Computed values

Y vacancy in A-type Y2O3 [P-3m1] was studied in r2SCAN with HSE06 band edges (remark: further charges may be stable), where its zero phonon line (electron capture at charge +1) equals 4.25 eV and its relaxation energy (electron capture at charge +1) equals 3.49 eV.
A vacant Sr site (Va_Sr) in monoclinic ordered Sr0.2Ca0.8O [C2/m] was studied in r2SCAN with HSE06 band edges, where its zero phonon line (electron capture at charge -1) equals 3.84 eV, its relaxation energy (electron capture at charge -1) equals 1.02 eV, its mean phonon energy (electron capture at charge -1) equals 50 meV, its lower bound on the Huang Rhys factor (electron capture at charge -1) equals 20.5, its classical barrier to nonradiative capture (electron capture at charge -1) equals 1.95 eV and its emission peak if radiative (electron capture at charge -1) equals 2.82 eV.
A Nb dopant on a W site (Nb_W) in triclinic BiCuW2O8 [P-1] was studied in r2SCAN with HSE06 band edges (remark: further charges may be stable), where its zero phonon line (electron capture at charge 0) equals 1.81 eV, its relaxation energy (electron capture at charge 0) equals 0.59 eV, its mean phonon energy (electron capture at charge 0) equals 42 meV, its classical barrier to nonradiative capture (electron capture at charge 0) equals 0.63 eV, its emission peak if radiative (electron capture at charge 0) equals 1.22 eV and its emission width at 300 K (electron capture at charge 0) equals 0.45 eV.
An O self-interstitial (O_i) in monoclinic Rb4ThMo4O16 [C2/c] was studied in r2SCAN with HSE06 band edges (remark: further charges may be stable), where its zero phonon line (hole capture at charge -2) equals 2.86 eV, its relaxation energy (hole capture at charge -2) equals 1.34 eV, its mean phonon energy (hole capture at charge -2) equals 45 meV, its lower bound on the Huang Rhys factor (hole capture at charge -2) equals 29.6, its classical barrier to nonradiative capture (hole capture at charge -2) equals 0.43 eV and its emission peak if radiative (hole capture at charge -2) equals 1.52 eV.
A Mg dopant on a La site (Mg_La) in pyrochlore LHO [Fd-3m] was studied in r2SCAN with HSE06 band edges, where its zero phonon line (electron capture at charge 0) equals 5.10 eV, its relaxation energy (electron capture at charge 0) equals 1.29 eV, its mean phonon energy (electron capture at charge 0) equals 46 meV, its lower bound on the Huang Rhys factor (electron capture at charge 0) equals 27.9, its classical barrier to nonradiative capture (electron capture at charge 0) equals 2.83 eV and its emission peak if radiative (electron capture at charge 0) equals 3.82 eV.
An Ag antisite on the K site (Ag_K) in orthorhombic K2AgSbS4 [Pnn2] (on the 2a site, fractional coordinates 0, 0, 0) was studied in r2SCAN+rVV10 with HSE06 band edges (remark: further charges may be stable), where its zero phonon line (hole capture at charge -2) equals 1.63 eV.
Within r2SCAN+rVV10 with HSE06 band edges, S on Mo's site in WMoS4 [Cmm2] is found to have a zero phonon line (hole capture at charge -1) of 0.78 eV, a relaxation energy (hole capture at charge -1) of 0.10 eV, a mean phonon energy (hole capture at charge -1) of 21 meV, a classical barrier to nonradiative capture (hole capture at charge -1) of 1.19 eV, an emission peak if radiative (hole capture at charge -1) of 0.68 eV and an emission width at 300 K (hole capture at charge -1) of 0.17 eV.
Within r2SCAN with HSE06 band edges, a Fe dopant on a Pt site (Fe_Pt) in orthorhombic Na2PtSe2 [Cmc2_1] is found to have a zero phonon line (electron capture at charge +1) of 1.34 eV, a relaxation energy (electron capture at charge +1) of 0.39 eV, a mean phonon energy (electron capture at charge +1) of 22 meV, a lower bound on the Huang Rhys factor (electron capture at charge +1) of 17.4, a classical barrier to nonradiative capture (electron capture at charge +1) of 0.58 eV and an emission peak if radiative (electron capture at charge +1) of 0.95 eV.
Within r2SCAN with HSE06 band edges, an Er dopant on a Bi site (Er_Bi) in monoclinic Bi6ZnO7(PO4)2 [C2] (4c site (0.03, 0.54, 0.74)) is found to have a zero phonon line (electron capture at charge +1) of 3.33 eV, a relaxation energy (electron capture at charge +1) of 1.34 eV, a mean phonon energy (electron capture at charge +1) of 46 meV, a lower bound on the Huang Rhys factor (electron capture at charge +1) of 29.2, a classical barrier to nonradiative capture (electron capture at charge +1) of 0.74 eV and an emission peak if radiative (electron capture at charge +1) of 1.99 eV.
Within r2SCAN with HSE06 band edges, a Co dopant on a Ge site (Co_Ge) in orthorhombic CdGeAsP [I2_12_12_1] is found to have a zero phonon line (hole capture at charge -2) of 0.71 eV, a relaxation energy (hole capture at charge -2) of 0.06 eV, an emission peak if radiative (hole capture at charge -2) of 0.64 eV and an emission width at 300 K (hole capture at charge -2) of 0.13 eV.
A vacant Sr site (Va_Sr) in hexagonal SrSnSi3O9 [P-6c2] was studied in r2SCAN with HSE06 band edges (remark: further charges may be stable), where its zero phonon line (electron capture at charge -1) equals 3.65 eV, its relaxation energy (electron capture at charge -1) equals 1.44 eV, its mean phonon energy (electron capture at charge -1) equals 77 meV, its lower bound on the Huang Rhys factor (electron capture at charge -1) equals 18.6, its classical barrier to nonradiative capture (electron capture at charge -1) equals 0.85 eV and its emission peak if radiative (electron capture at charge -1) equals 2.21 eV.
Within r2SCAN with HSE06 band edges, a Si dopant on a Sb site (Si_Sb) in monoclinic K3Cd2SbO6 [C2/m] (remark: further charges may be stable) is found to have a zero phonon line (electron capture at charge 0) of 1.66 eV, a relaxation energy (electron capture at charge 0) of 0.94 eV, a mean phonon energy (electron capture at charge 0) of 59 meV, a lower bound on the Huang Rhys factor (electron capture at charge 0) of 15.9, a classical barrier to nonradiative capture (electron capture at charge 0) of 0.14 eV and an emission peak if radiative (electron capture at charge 0) of 0.72 eV.